Calculations on BaSrLa2Cu2S6 [Amm2] with GGA-PBEsol yield a volume of the conventional unit cell (24 atoms) of 563.5 Å³. With r²SCAN, we obtain for Ba18NiHf8O36 (barium nickel hafnium oxide) [I4/mmm] a unit cell volume of 2070 Å³ and a number of atoms in the cell of 126. With SevenNet-0 (machine-learned potential), we obtain for CrCoPt2 intermetallic [I4/mmm] (remark: not the ground state) a unit cell volume of 110.0 Å³ and a number of atoms in the cell of 8. With r²SCAN, we obtain for HfZrSn2S8 [C2/m] a cell volume V of 568.5 Å³, a number of atoms in the cell of 24 and a volume per atom of 23.69 Å³. With r2SCAN+U, we obtain for CaYNiF7 (calcium yttrium nickel fluoride) [P21] a cell volume of 996.8 Å³ and a number of atoms in the cell of 80. With r²SCAN, we obtain for La2CrO6 [C2/c] a conventional cell volume of 513.0 Å³ and a number of formula units Z of 4. Calculations on ZrHgS2 [C2/c] with GGA-PBEsol yield a unit cell volume of 395.1 Å³, a number of atoms in the cell of 16 and a volume per atom of 24.69 Å³. With PET-OMat-S (machine-learned potential), we obtain for Fe4Pt3Mn intermetallic [C2/m] a unit cell volume of 208.8 Å³ and a number of formula units Z of 2. With GGA-PBEsol, we obtain for NaAg3Al2B2S8 [C2] a unit cell volume of 591.7 Å³ and a number of formula units Z of 2. Calculations on RuAl3 [P63/mmc] with HSE yield a cell volume of 120.9 Å³ and a number of atoms in the cell of 8. Calculations on RbKSe5 (rubidium potassium selenide) [Cm] with N12 yield a cell volume V (Z = 2) of 425.9 Å³ and a volume per atom of 30.42 Å³. Calculations on YInSc2Te2 (yttrium indium scandium telluride) [P4mm] with GGA-PBEsol yield a cell volume of 152.7 Å³ and a number of atoms in the cell of 6. With PBE+D3(BJ), we obtain for 2H-TaS2 a unit-cell volume of 110.5 Å³ and a number of formula units Z of 2. Calculations on MgO (magnesium oxide) with GGA-PBEsol yield a volume of the unit cell (Z = 4) of 74.87 Å³. With r2SCAN+rVV10, we obtain for Ba6RhAu intermetallic [C2/m] a conventional cell volume of 792.2 Å³, a number of formula units Z of 2 and a volume per atom of 49.51 Å³. Calculations on Sc2GaN3 (scandium gallium nitride) [Immm] with PET-OMat-S+D3(BJ) (machine-learned potential) yield a cell volume V of 129.0 Å³, a number of atoms in the cell of 12 and a volume per atom of 10.75 Å³. With r2SCAN+D4, we obtain for C6ON4 [P21/c] a conventional cell volume of 639.3 Å³, a number of atoms in the cell of 44 and a volume per atom of 14.53 Å³. Calculations on Ti(CN2)2 [Pn-3m] with r²SCAN yield a unit cell volume (Z = 2) of 364.3 Å³. Calculations on KTl2AsO4 [I-42m] with SevenNet-l3i5 (machine-learned potential) yield a cell volume V of 330.0 Å³ and a number of formula units Z of 2. With r²SCAN, we obtain for ordered AlP0.5As0.5 [Pm] a unit cell volume (12 atoms) of 259.6 Å³. With GGA-PBEsol, we obtain for ZrHf3Si4 [Cmc21] a conventional cell volume of 538.7 Å³ and a number of formula units Z of 4. Calculations on rock-salt CaS [Fm-3m] with optB86b-vdW yield a volume of the conventional unit cell of 181.0 Å³ and a number of formula units Z of 4. With r2SCAN+U, we obtain for FeTcO3 (iron technetium oxide) [P-1] a cell volume of 108.8 Å³ and a number of formula units Z of 2. Calculations on InAl2N3 (indium aluminum nitride) [Cm] with SCAN yield a conventional cell volume of 286.7 Å³ and a number of formula units Z of 4.